formula; space group; case; functional; result
BiNiO4; I4_1md; temperature: 300; Boltzmann equation in the hybrid HSE06; avg. phonon linewidth/frequency (300 K, BTE, HSE06) 1.34 %
Li4Fe(As3O9)2·4H2O; P-1; temperature: 300; Boltzmann equation in the hybrid HSE06; "avg. phonon linewidth/frequency (300 K, BTE, HSE06) 6.99 %; κC/(κP + κC) at 300 K (phonon BTE, HSE06) 47.85 %"